Simulation summary

According to r2SCAN+rVV10, cubic CdTe(110) with an orthorhombic GeS(001) overlayer has a work of separation W_sep of 0.20 J/m2, a minimum distance across the interface d_min of 2.75 Å and an interface dipole (ID) of 0.00 eV.
According to r2SCAN+rVV10, cubic Si(100) with a tetragonal ZrSiS(001) overlayer (remark: this method failed a lab check: work of separation) has a work of separation W_sep of 0.78 J/m2.
At the r2SCAN+rVV10 level, cubic ZrO₂(111) with an orthorhombic CuSe₂(001) overlayer, coincidence cell 3 (remark: this method failed a lab check: work of separation) shows a work of separation W_sep of 0.628 J/m2.
At the r2SCAN+rVV10 level, cubic InSb(110) with a B1 MgO(100) overlayer, coincidence cell 2 shows a work of separation W_sep of 0.256 J/m2, a minimum distance across the interface d_min of 3.28 Å and an interface dipole (ID) of -0.342 eV.
At the r2SCAN+rVV10 level, cubic BeSe(110) with a rutile-type CoF₂(100) overlayer shows a work of separation W_sep of 1.13 J/m2, a minimum distance across the interface d_min of 1.53 Å and an interface dipole (ID) of -0.94 eV.
At the r2SCAN+rVV10 level, monoclinic YNbO₄(010) with a face-centered cubic Au(111) overlayer (remark: this method failed a lab check: work of separation) shows a work of separation W_sep of 0.518 J/m2.
According to r2SCAN+rVV10, Mn5Si3-type Ti₅Si₃(0001) with a rhombohedral PdCoO₂(0001) overlayer has a work of separation W_sep of 5.73 J/m2, a minimum distance across the interface d_min of 2.38 Å and a contact potential Vc of 1.29 eV.
According to r2SCAN+rVV10, trigonal La₂O₃(0001) with a cubic BAs(111)B overlayer has a work of separation W_sep of 1.29 J/m2, a minimum distance across the interface d_min of 1.34 Å and an interface dipole (ID) of 1.97 eV.
According to r2SCAN+rVV10, β-Zr₂N₂S(0001) with a cubic TiN(100) overlayer (remark: this method failed a lab check: work of separation) has a work of separation W_sep of 1.83 J/m2.
According to r2SCAN+rVV10, tetragonal GeO₂(100) with a trigonal Hf₂N₂S(01-11) overlayer has a work of separation W_sep of 0.742 J/m2, a minimum distance across the interface d_min of 1.84 Å and an interface dipole (ID) of -0.264 eV.
At the r2SCAN+rVV10 level, hexagonal AgCoO₂(0001) with a hexagonal Si₃N₄(10-10) overlayer shows a work of separation W_sep of 1.64 J/m2, a minimum distance across the interface d_min of 2.08 Å and an interface dipole (ID) of 1.97 eV.
At the r2SCAN+rVV10 level, P6/mmm YGa2(0001) on P63/mmc BN(0001) (remark: this method failed a lab check: work of separation) shows a work of separation W_sep of 0.602 J/m2.
At the r2SCAN+rVV10 level, R-3m NaHoS2(10-14) on Fd-3m Co3O4(100) shows a work of separation W_sep of 1.81 J/m2, a minimum distance across the interface d_min of 2.11 Å and an interface dipole (ID) of -1.20 eV.
According to r2SCAN+rVV10, hexagonal In₂Se₃(10-10) with a zircon-type YVO₄(100) overlayer has a work of separation W_sep of 0.374 J/m2, a minimum distance across the interface d_min of 2.16 Å and an interface dipole (ID) of -0.275 eV.
According to r2SCAN+rVV10, cubic SiC₂N₄(110) with a CaF2-type NiSi₂(110) overlayer (remark: this method failed a lab check: work of separation) has a work of separation W_sep of 0.64 J/m2.
According to r2SCAN+rVV10, orthorhombic PdSe₂(001) with a cubic NaBr(100) overlayer has a work of separation W_sep of 0.323 J/m2, a minimum distance across the interface d_min of 3.09 Å and an interface dipole (ID) of -0.164 eV.
At the r2SCAN+rVV10 level, Ag(111)/Ta₂O₅(100) (B-type pentoxide type) (remark: this method failed a lab check: a work of adhesion's change between two substrates) shows a work of separation W_sep of 0.63 J/m2, a Wad (capped at 2γ_metal) of 0.63 J/m2 and a wetting angle θ of 119 °.
According to r2SCAN+rVV10, I4/mcm CoSn2(101) on Pnma BaCu2S2(001) (remark: this method failed a lab check: work of separation) has a work of separation W_sep of 1.32 J/m2.
According to r2SCAN+rVV10, cubic GaAs(110) with a NaCl-type NaI(110) overlayer has a work of separation W_sep of 0.259 J/m2, a minimum distance across the interface d_min of 2.78 Å and an interface dipole (ID) of -0.415 eV.
According to r2SCAN+rVV10, Ce(001)/LiYF₄(101) (scheelite type) (remark: this method failed a lab check: a work of adhesion's change between two substrates) has a work of separation W_sep of 0.690 J/m2, a Wad (capped at 2γ_metal) of 0.693 J/m2 and a wetting angle θ of 122 °.
At the r2SCAN+rVV10 level, I41/amd Sn(110) on P63/mmc WB2(10-12), fit 3 shows a work of separation W_sep of 2.03 J/m2, a minimum distance across the interface d_min of 2.41 Å and a contact potential Vc of -0.201 eV.
According to r2SCAN+rVV10, Pnma CaSnO3(010) on I41/amd TiO2(112) has a work of separation W_sep of 1.66 J/m2, a minimum distance across the interface d_min of 1.91 Å and an interface dipole (ID) of -0.770 eV.
According to r2SCAN+rVV10, cubic La₂Hf₂O₇(110) with a cubic PrH₂(110) overlayer (remark: this method failed a lab check: work of separation) has a work of separation W_sep of 1.32 J/m2.
At the r2SCAN+rVV10 level, R3m MoS2(0001) on P63mc ZnO(0001)A shows a work of separation W_sep of 0.606 J/m2, a minimum distance across the interface d_min of 2.60 Å and an interface dipole (ID) of -0.198 eV.
At the r2SCAN+rVV10 level, P4/nmm SnO(001) on Pm-3m SrTiO3(100) shows a work of separation W_sep of 0.58 J/m2, a minimum distance across the interface d_min of 3.03 Å and an interface dipole (ID) of -1.05 eV.
At the r2SCAN+rVV10 level, cubic ScPtSb(110) with an A15 Cr₃Si(110) overlayer (remark: this method failed a lab check: work of separation) shows a work of separation W_sep of 3.27 J/m2.
According to r2SCAN+rVV10, F-43m GaSb(111)A on P-3c1 Mg4Nb2O9(0001) has a work of separation W_sep of 0.75 J/m2, a minimum distance across the interface d_min of 2.12 Å and an interface dipole (ID) of 1.39 eV.
According to r2SCAN+rVV10, orthorhombic BiInO₃(110) with a cubic SrO(100) overlayer has a work of separation W_sep of 0.88 J/m2, a minimum distance across the interface d_min of 2.19 Å and an interface dipole (ID) of -1.04 eV.
At the r2SCAN+rVV10 level, cubic Cu₃NbSe₄(110) with an orthorhombic CaZrO₃(100) overlayer shows a work of separation W_sep of 0.97 J/m2, a minimum distance across the interface d_min of 1.87 Å and an interface dipole (ID) of -0.16 eV.
At the r2SCAN+rVV10 level, wurtzite-derived Mg₂PN₃(100) with an orthorhombic Ni₂Si(001) overlayer (remark: this method failed a lab check: work of separation) shows a work of separation W_sep of 2.02 J/m2.
According to r2SCAN+rVV10, antifluorite Na₂O(110) with a cubic ZnSe(110) overlayer has a work of separation W_sep of 1.34 J/m2, a minimum distance across the interface d_min of 1.99 Å and an interface dipole (ID) of 3.30 eV.
At the r2SCAN+rVV10 level, Ni(001)/BaO-terminated BaZrO₃(001) (cubic perovskite type) (remark: this method failed a lab check: a work of adhesion's change between two substrates) shows a work of separation W_sep of 1.14 J/m2, a Wad (capped at 2γ_metal) of 1.14 J/m2 and a wetting angle θ of 127 °.